Computed values

Compound & Space group & Functional & Remark & Result \\
\hline
LuTa$_3$O$_9$ & P2$_1$/m & r2SCAN & - & unit-cell volume 315.6 Å³; number of atoms in the cell 26 \\
CuAu2F6 & C2/c & r2SCAN & - & unit-cell volume (Z = 4) 527.4 Å³ \\
Zr3IrAu2Zn3 & P-62m & PBEsol & - & unit-cell volume 153.7 Å³; number of formula units Z 1 \\
Sr$_2$Ir$_2$Sn & C2/c & r2SCAN & - & unit-cell volume (20 atoms) 495.8 Å³ \\
Ca4CoNi2C5 & C2/m & r²SCAN+rVV10 & - & unit-cell volume (Z = 2) 370.6 Å³ \\
Zn8S3Se5 & R3m & r2SCAN & - & unit-cell volume (hexagonal axes) 1033 Å³; number of atoms in the cell 48 \\
CsRbLi$_2$Br$_3$Cl & Amm2 & PET-OMat-S (machine-learned potential) & - & unit-cell volume 530.0 Å³; number of atoms in the cell 16; volume per atom 33.12 Å³ \\
HgNiSe2 & P21/c & r²SCAN+rVV10 & - & unit-cell volume 165.9 Å³; number of formula units Z 2; volume per atom 20.74 Å³ \\
PrNi$_2$In & Pmma & MACE-MPA-0 (machine-learned potential) & - & unit-cell volume (Z = 2) 153.0 Å³ \\
RbCu4S3 & P4/mmm & r2SCAN & - & unit-cell volume 143.6 Å³; number of atoms in the cell 8 \\
Ag$_3$InAl$_6$ & P$\bar{3}$m1 & SevenNet-l3i5 (machine-learned potential) & doubtful: it relaxed to a cell whose proportions differ from the given one's by over 8% & unit-cell volume (10 atoms) 180.1 Å³ \\
MgCdHf$_2$N$_4$ & P2/c & r2SCAN & - & unit-cell volume 190.6 Å³; number of formula units Z 2 \\